Computed values

crystal	space group	system	theory	remark	result
BaZnGa2Ge	Imm2	-	DFT (r2SCAN)	-	compression modulus 56 GPa
Ca2Fe3Sb(PO4)6	R3	-	r2SCAN+U	-	ab-plane hole mass 1.7 m_e
TaCr2 deposited on AlGaN2(000-1)	-	-	r2SCAN with HSE06 band edges	this method failed its lab check	n-SBH 1.98 eV; p-SBH 2.21 eV
amorphous ZrO2	-	interstitial Ca, mean over sites	hybrid DFT (HSE06)	this method missed its lab check; a learned potential made the glass; only 1 of 6 sites gave a value	ε_vert(+1→+2) − E_VBM 3.41 eV; vertical CTL (+1 → +2) depth from the CBM 1.74 eV
Mg8InSn4	Pm-3m	-	DFT (r2SCAN)	-	average QTAIM charge of Mg 1.49 e; average QTAIM charge of In -1.04 e; average QTAIM charge of Sn -2.71 e
LaOs2B2	Fddd	-	DFT (r2SCAN)	-	unscreened Drude plasma frequency ħω_p 2.91 eV; lowest of the three principal unscreened plasma energies 2.04 eV; first (lowest) plasmon energy 16.17 eV; αs (opaque sample) 50 %; visible light transmittance of a 10 nm film 21 %; energy width ΔE of the hyperbolic window 0.00 eV
BaSr3Sn2	Pmc21	-	DFT (r2SCAN)	-	volume 40 Å3/atom
TiMo3	Fm-3m	biaxial ε∥ = +2%, (111) plane	BEEF-vdW	-	N(E) within ~0.2 eV of EF 0.842 states/eV per atom; ⟨vF⟩ 5.335 10⁵ m/s; E_strained − E_unstrained 10.10 meV atom⁻¹; average in-plane stress (tensile positive) 5.490 GPa
Mg2InUS6	R3	-	DFT (r2SCAN)	-	magnetic moment 0.1 Bohr magnetons per atom
Mg3Hf2In3(001) surface	P4/mmm	-	learned potential, on a structure that it relaxed and DFT didn't	-	CO adsorption energy E_ads by machine-learned force field (MLFF-optimised geometry, not re-optimised with DFT) -0.70 eV
K2NaSnAs2	Ibam	-	r2SCAN+rVV10	-	λ_dip (reflectance) 540 nm; reflectance R(λ_dip) 25 %
YScNi2Zn	Imm2	-	DFT (r2SCAN)	-	N_4d(EF) of Y in states/(eV·Y atom) 0.63; N_3d(EF) of Sc in states/(eV·Sc atom) 0.74; N_3d(EF) of Ni in states/(eV·Ni atom) 0.31; N_3d(EF) of Zn in states/(eV·Zn atom) 0.011
SrZr3O4F6	Fm-3m	-	DFT (r2SCAN)	-	highest LO frequency of the IR-active modes 665 1/cm
In6N2P3As	P3m1	-	DFT (PBEsol)	-	min. optical phonon freq. at Γ (imag. as negative) 27.80 1/cm
Cs3AgMg2Br8	P-3m1	-	r2SCAN+rVV10 shifted to the HSE06 gap	-	refractive index at 589 nm (E ⊥ c) 1.74; c-axis refractive index at 589 nm 1.77
V4NiGa	Cmmm	-	DFT (r2SCAN)	-	Ga quadrupolar coupling magnitude 24.6 MHz; frequency of the uppermost Ga NQR line 13.6 MHz